Simulation summary

r2SCAN meta-GGA gives TiAg2Au in P4/nmm a unit cell volume (8 atoms) of 136.8 Å³.